According to DFT (r2SCAN), barium cobalt platinum oxide (Ba2CoPtO6) [P-3m1] has a volume of the conventional unit cell of 141.0 Å³ and a number of formula units Z of 1.
According to MACE-MPA-0 (machine-learned potential), sodium tantalum bismuth oxide (Na2TaBiO6) [P4/mmm] has a volume of the conventional unit cell (Z = 1) of 136.5 Å³.
At the MACE-MPA-0 (machine-learned potential) level, cesium magnesium germanide (Cs2MgGe) [Cmcm] shows a volume of the conventional unit cell (16 atoms) of 713.1 Å³.
At the DFT (LDA) level, intermetallic CaMg3La2Pt4 [C222] shows a volume of the conventional unit cell of 419.6 Å³ and a number of formula units Z of 2.
At the r2SCAN+D4 level, beryllium magnesium zinc sulfide (BeMgZn2S4) [P-42m] shows a volume of the conventional unit cell of 149.6 Å³ and a number of formula units Z of 1.
According to DFT (r2SCAN), TaRu3Al2 [P4/mmm] has a volume of the conventional unit cell of 85.01 Å³ and a number of atoms in the cell of 6.
According to MACE-MPA-0 (machine-learned potential), iron cobalt boride (FeCoB) [Fmmm] has a volume of the conventional unit cell of 212.7 Å³ and a number of formula units Z of 8.
According to DFT (PBEsol), bismuth ruthenium vanadium oxide (Bi2RuVO6) [P4/mmm] has a volume of the conventional unit cell of 117.9 Å³ and a number of atoms in the cell of 10.
At the DFT (r2SCAN) level, YCuMg30O32 [P4/mmm] shows a volume of the conventional unit cell (Z = 1) of 610.6 Å³.
According to DFT (PBE), barium lead titanium oxide (BaPbTi2O6) [Amm2] has a volume of the conventional unit cell of 265.5 Å³, a number of formula units Z of 2 and a volume per atom of 13.28 Å³.
According to DFT (PBEsol), intermetallic VRh2Pt [Ama2] has a volume of the conventional unit cell of 217.4 Å³ and a number of atoms in the cell of 16.
At the DFT (PBE) level, yttrium difluoride (YF2) [Fm-3m] shows a volume of the conventional unit cell (Z = 4) of 176.0 Å³.
According to r2SCAN+rVV10, Ti2HgCdB3 [P-3m1] has a volume of the conventional unit cell of 177.1 Å³ and a number of atoms in the cell of 14.
According to r2SCAN+rVV10, sodium bismuthide (Na3Bi) [P6_3/mmc] has a volume of the conventional unit cell (8 atoms) of 231.4 Å³ and a volume per atom of 28.93 Å³.
According to r2SCAN+rVV10, Sr4Ta6O19 [I23] has a volume of the conventional unit cell (Z = 2) of 830.0 Å³.
According to PET-OMat-S (machine-learned potential), rutile-type zinc difluoride has a volume of the conventional unit cell (6 atoms) of 73.38 Å³.
According to vdW-DF-C09, Mg4LaY [F-43m] has a volume of the conventional unit cell of 625.9 Å³, a number of formula units Z of 4 and a volume per atom of 26.08 Å³.
At the DFT (PBE) level, SnSiO4 [Cmmm] shows a volume of the conventional unit cell of 123.9 Å³ and a number of formula units Z of 2.
According to DFT (PBEsol), intermetallic HfAl7 [Fm-3m] has a volume of the conventional unit cell of 534.4 Å³ and a number of formula units Z of 4.
According to optPBE-vdW, cadmium germanium nitride (CdGeN2) [R-3m] has a volume of the conventional unit cell (hexagonal axes) of 204.5 Å³ and a number of formula units Z of 3.
At the MACE-MPA-0 (machine-learned potential) level, intermetallic WTaRh6 [P-6m2] shows a volume of the conventional unit cell (Z = 1) of 116.6 Å³ and a volume per atom of 14.58 Å³.
At the hybrid DFT (HSE06) level, intermetallic ScPt6Zn [P4/mmm] shows a volume of the conventional unit cell (Z = 1) of 121.4 Å³.
At the DFT (r2SCAN) level, intermetallic Sc4Ru3Sn [R-3m] shows a volume of the conventional unit cell (hexagonal axes) of 422.9 Å³ and a number of formula units Z of 3.
According to DFT (PBEsol), CdMnSSe [Cm] has a volume of the conventional unit cell (Z = 2) of 193.1 Å³.
At the DFT (LDA) level, Au2Pb [Fd-3m] shows a volume of the conventional unit cell (Z = 8) of 494.4 Å³.
At the DFT (PBEsol) level, AlInGa2Sb3As [Pm] shows a volume of the conventional unit cell (8 atoms) of 229.0 Å³.
At the rev-vdW-DF2 level, Hf4SnPbAs6 [I-42m] shows a volume of the conventional unit cell of 504.3 Å³, a number of formula units Z of 2 and a volume per atom of 21.01 Å³.
At the DFT (r2SCAN) level, Ag3Hg2In3Te4Se4 [P2] shows a volume of the conventional unit cell (16 atoms) of 501.3 Å³.
At the SevenNet-0+D3(BJ) (machine-learned potential) level, In2GaAlO6 [R3] shows a volume of the conventional unit cell (hexagonal axes, 30 atoms) of 331.8 Å³ and a volume per atom of 11.06 Å³.
At the r2SCAN+rVV10 level, C8H16Cl2N2OPtS [P-1] shows a volume of the conventional unit cell of 618.8 Å³ and a number of atoms in the cell of 62.
According to hybrid DFT (HSE06), lanthanum bismuth telluride (La2BiTe) [Cmme] has a volume of the conventional unit cell (Z = 8) of 1122 Å³.
At the optB88-vdW level, sodium gallate (NaGaO2) [R-3m] shows a volume of the conventional unit cell (hexagonal axes) of 154.3 Å³, a number of atoms in the cell of 12 and a volume per atom of 12.86 Å³.